Simulation summary

## InPt2Pd3 (space group P2_1/m, #11)
r²SCAN results
cell volume (12 atoms): 188.5 Å³
volume per atom: 15.71 Å³